r2SCAN+U gives RhNiLi2O4 (P2/m) a ΔHf of -1.55 eV/atom.
r2SCAN, against HSE06's band edges gives Al-site Hg in AlN (Fm-3m) an acceptor ionization energy ΔEA from the valence band edge of 1.50 eV and a deepest defect level measured from the nearest band edge of 1.50 eV.
r2SCAN+U+rVV10 predicts that Cu2SrKCl6 (P-1) has a local magnetic moment on Cu of 0.33 Bohr magnetons.
r²SCAN predicts that Mn12Er (I-4m2) has a net magnetic moment excluding 4f moments of 0.00 μB per formula unit.
r²SCAN gives Ni4S (P-42_1c) a reflectance (λ = 450 nm) of 48 %, a reflectance (λ = 550 nm) of 50 %, a reflectance (λ = 633 nm) of 49 % and a reflectance (λ = 650 nm) of 48 %.
r2SCAN+rVV10 predicts that MgCaSrAs2 (Cmc2_1) has an elastic tensor component C11 of 111 GPa, an elastic tensor component C12 of 35.5 GPa, an elastic tensor component C13 of 26.7 GPa, an elastic tensor component C22 of 87.9 GPa, an elastic tensor component C23 of 30.6 GPa and an elastic tensor component C33 of 50.6 GPa.
r2SCAN shifted to the HSE06 gap gives TiSc2Li2S6 (C2/m) a calculated E_onset − Eg of 0.52 eV, a photon energy at which the direct absorption coefficient reaches 10 μm⁻¹ of 2.36 eV, an α_dir(589 nm) of 0.00 per μm and a theoretical maximum power conversion efficiency of a 0.5 μm thick solar cell from direct absorption of 12.8 %.
r2SCAN+rVV10 and r2SCAN gives NiAs-type MgTe (P63/mmc) a position of the strongest Raman peak of 95 cm⁻¹, an area % of the strongest Raman peak of 100, a Raman efficiency of the strongest peak of 52 ×10⁻⁹ per cm per sr, a Raman efficiency summed over all modes of 52 ×10⁻⁹ per cm per sr and an average electronic dielectric constant of 7.60.
HSEsol predicts that ZrSi2N4 (R3m) has a calculated Eg (direct) of 3.253 eV.
r²SCAN predicts that Al6WHf (P4/mmm) has an interband imaginary permittivity ε″ at 3 eV of 26 and an interband imaginary permittivity ε″ at 5 eV of 13.
r2SCAN with HSE06 band edges predicts that a vacant P site in pseudocubic Si3P4 (P-43m) has a transition level ε(+1/0) measured from the VBM of 0.41 eV, a transition level ε(+1/0) measured down from the CBM of 0.60 eV, a transition level ε(0/-1) measured from the VBM of 0.72 eV and a transition level ε(0/-1) measured down from the CBM of 0.29 eV.
r2SCAN+rVV10 predicts that CsKCl2 (R-3m) has an E_hull of 31 meV atom⁻¹, a cohesion energy of 3.36 eV/atom and a crystallographic density Dx of 2.84 g/cc.
r2SCAN+rVV10 gives C14H12O2Se (C2/c) an elastic tensor component C44 of 3.8 GPa, an elastic tensor component C55 of 7.3 GPa, an elastic tensor component C66 of 4.7 GPa, an elastic tensor component C15 of 1.7 GPa, an elastic tensor component C25 of -1.9 GPa and an elastic tensor component C35 of 4.0 GPa.
optB86b-vdW predicts that orthorhombic GeS (Pnma) has an interlayer sliding barrier of 8.65 meV/Å² and an energy barrier for interlayer sliding at the more resistant gap if two exist of 8.65 meV/Å².
r2SCAN+U gives a neutral vacant Ni site in ilmenite TiNiO3 (R-3) (in the nickel-rich limit) a ΔM_tot of 2 Bohr magnetons.
r²SCAN gives ErZnTl (P63/mmc) a Zn-site Vzz of 5.07 ×10²¹ V/m², a ηQ(Zn) of 0.00, an absolute value of eQV_zz/h at the zinc nucleus of 15.0 MHz, a highest nuclear quadrupole resonance frequency of zinc of 4.49 MHz, a Tl-site Vzz of 13.8 ×10²¹ V/m² and a ηQ(Tl) of 0.00.
evGW@r2SCAN predicts that Ga3Sr3Ge2SbO14 (P321) ((0001) biaxial strain, ε = -1.5%) has a calculated Eg (direct) of 6.389 eV.
r²SCAN gives langasite-type TaGa3Ba3Si2O14 an elastic tensor component C11 of 153 GPa, an elastic tensor component C12 of 65.3 GPa, an elastic tensor component C13 of 76.2 GPa, an elastic tensor component C33 of 174 GPa, an elastic tensor component C44 of 58.5 GPa and an elastic tensor component C14 of -4.4 GPa.
r2SCAN+SOC predicts that mobile electrons in In2CuAsTe2 (I-4m2) (remark: The undoped crystal's own electrons and holes change the coefficient by 10 μV/K or more up to 10¹⁸ per cm³ at 600 K and up to 10¹⁹ at 900 K, and the second set's often at heavier doping and lower temperature too. Those values hang on the gap, and on giving electrons and holes the same relaxation time. r2SCAN usually makes a gap too narrow. HSE06 gives these bands a gap of 0.44 eV) has a Seebeck coefficient S at room temperature and doping concentration 1e+19 cm⁻³ of -45 μV K⁻¹.
r2SCAN+rVV10 shifted to the HSE06 gap gives TaFr2At6 (I4/mmm) a calculated E_onset − Eg of 1.21 eV, a photon energy at which the direct absorption coefficient reaches 10 μm⁻¹ of 2.38 eV, an α_dir(589 nm) of 0.59 per μm and a theoretical maximum power conversion efficiency of a 0.5 μm thick solar cell from direct absorption of 9.5 %.
r²SCAN predicts that orthorhombic OsB2 (Pmmn) has an electronic density of states near the Fermi level (within about 0.2 eV) of 0.185 states/eV per atom, a Drude ħω_p (rms average over x, y and z) of 4.601 eV and a ρ0λ averaged over transport directions of 15.74 10⁻¹⁶ Ω m².
HSE06+SOC gives the Ge/Al0.5Ga0.5As0.9375P0.0625 heterojunction grown on GaAs(110) a valence band offset ΔEv (positive if lower in the second layer) of 0.961 eV, a calculated bandgap of the first layer of 0.711 eV and a calculated bandgap of the second layer of 1.960 eV.
r2SCAN+rVV10 gives BaLa2S4 (Pnma) a S rms displacement from equilibrium along a, ⟨u_a²⟩^(1/2), at 298 K of 0.102 angstrom, a b-axis RMS displacement of S at 298 K of 0.094 angstrom and a √⟨u_c²⟩ of S at 298 K of 0.099 angstrom.
r2SCAN with HSE06 band edges predicts that an Y-on-Sr antisite defect in CaFe2O4-type Y2SrO4 (under the most favorable growth conditions for the defect) (remark: further charges may be stable) has an E_f(q = +1, EF = E_VBM) of -3.36 eV and an E_f(q = -1, EF = E_VBM) of 6.90 eV.
r2SCAN+rVV10 predicts that P4/nmm PaAs2(001) on F-43m ZnTe(100) (remark: this method failed a lab check: work of separation) has a work of separation (WoS) of 0.469 J/m^2.
r²SCAN gives GaBa3O5 (I4/mcm) a ΔHf of -2.52 eV/atom.
HSE06 predicts that Cd4SeSTe2 (I-4) has a calculated VBM–CBM gap of 1.50 eV.
r2SCAN+rVV10 gives FrAgThTe3 (Cmcm) an E_hull of 0.0 meV atom⁻¹, a crystallographic density Dx of 6.94 g/cc and a heat of formation with spin-orbit effects included of -1.188 eV/atom.
r²SCAN predicts that ScMgZn4 (P6/mmm) has a wavelength of the reflectance dip of 540 nm and a reflectance at the dip of 49 %.
r2SCAN+rVV10, from the Fermi surface gives TcMg (Pm-3m) an average plasma frequency ωp of 6.34 eV.
PET-OMAD-S (machine-learned potential) predicts that Pb4Se2TeS (Cm) has a Voigt–Reuss–Hill shear modulus of 23.52 GPa, an aggregate Young's modulus Y (VRH) of 60.52 GPa, a highest Gamma-point phonon wavenumber of the calculated cell of 168.2 cm⁻¹, an excess enthalpy over a mechanical mixture of C2/m Pb2SeTe and C2/m Pb2SeS of 4.845 meV atom⁻¹, a polycrystalline Poisson's ratio ν (Hill average) of 0.286 and a longitudinal sound velocity vl (polycrystalline) of 3.091 km/s.
r²SCAN predicts that the (11-1) surface of Ti5S8 (C2/m) (ending in 2 S over 2 Ti) has a Δz of surface S (positive away from the slab center) of 0.06 angstrom.